With PBE, we obtain for dhcp La (P63/mmc) a unit cell volume (4 atoms) of 148.4 Å³.
With PBEsol, we obtain for Ti6PbBi (Pm-3) a unit cell volume of 143.3 Å³ and a number of atoms in the cell of 8.
Calculations on the hafnium tungsten nitride HfWN (Cmmm, orthorhombic) with MACE-MPA-0 (machine-learned potential) yield a unit cell volume (Z = 4) of 168.4 Å³.
With r²SCAN, we obtain for K2Ge(IO3)6 (R-3) a unit cell volume (hexagonal axes, 81 atoms) of 1230 Å³.
With MACE-MPA-0+D3(BJ) (machine-learned potential), we obtain for the cadmium lead telluride Cd4PbTe5 (R3m, rhombohedral) a unit cell volume (hexagonal axes, 30 atoms) of 1119 Å³.
Calculations on the barium tin sulfide BaSnS3 (C2/m, monoclinic) with vdW-DF-cx yield a unit cell volume of 508.0 Å³ and a number of atoms in the cell of 20.
Calculations on Cl1 Ho1 O4 W1 (P4/nmm, tetragonal) with r²SCAN yield a unit cell volume of 283.4 Å³, a number of atoms in the cell of 14 and a volume per atom of 20.24 Å³.
With MACE-MPA-0 (machine-learned potential), we obtain for the manganese zinc gallium oxide MnZnGa4O8 (F-43m, cubic) a unit cell volume of 620.1 Å³ and a number of formula units Z of 4.
Calculations on Hf3ZrO8 (P-42m) with PBEsol yield a unit cell volume of 130.7 Å³ and a number of formula units Z of 1.
Calculations on intermetallic ZrAuNi4 (F-43m, cubic) with PBEsol yield a unit cell volume of 306.6 Å³ and a number of formula units Z of 4.
Calculations on the calcium chromium oxide Ca2Cr2O5 (P4/mmm, tetragonal) with PBEsol (remark: not the ground state) yield a unit cell volume of 102.7 Å³, a number of formula units Z of 1 and a volume per atom of 11.41 Å³.
Calculations on Cu2 S2 Se1 Sn1 (Cc, monoclinic) with r2SCAN+rVV10 yield a unit cell volume of 496.6 Å³ and a number of atoms in the cell of 24.
Calculations on intermetallic SrZn7Al5 (Imm2, orthorhombic) with r²SCAN yield a unit cell volume (Z = 2) of 441.2 Å³.
Calculations on bismuth orthophosphate (BiPO4) (Cmmm, orthorhombic) with r²SCAN yield a unit cell volume of 138.4 Å³ and a number of atoms in the cell of 12.
Calculations on F3 H3 Mg5 Ni4 O9 (P3m1, trigonal) with r2SCAN+U yield a unit cell volume (24 atoms) of 229.7 Å³ and a volume per atom of 9.570 Å³.
Calculations on the rubidium thallium bismuth sulfide RbTlBi2S4 (P2/m, monoclinic) with r²SCAN yield a unit cell volume of 224.7 Å³ and a number of atoms in the cell of 8.